Simulation summary

PET-OMAD-S+D3(BJ) (machine-learned potential) predicts that AsNS₂Cl₆ [Immm] has a volume of the unit cell of 441.5 Å³ and a number of formula units Z of 2. HSE06 predicts that LuHOSe [P2₁/m] has a conventional cell volume of 128.6 Å³ and a number of formula units Z of 2. r²SCAN gives Zn₂Ni₁₂CuAg [Cmmm] a unit-cell volume (32 atoms) of 361.1 Å³. PET-MAD-S 1.6+D3(BJ) (machine-learned potential) predicts that Cs2FI [P4/mbm] has a unit cell volume of 318.2 Å³ and a number of atoms in the cell of 8. r²SCAN predicts that RhCu₃H [P6₃mc] has a unit cell volume of 307.2 Å³ and a number of formula units Z of 6. r²SCAN predicts that NiAlP [F4̄3m] has a volume of the unit cell (Z = 4) of 160.2 Å³. r²SCAN predicts that Zr₂Co₃Ni [R3̄m] has a unit cell volume (hexagonal axes) of 252.2 Å³ and a number of formula units Z of 3. r2SCAN+U gives Fe₆O₇ [R3] a cell volume V (hexagonal axes, 39 atoms) of 464.1 Å³.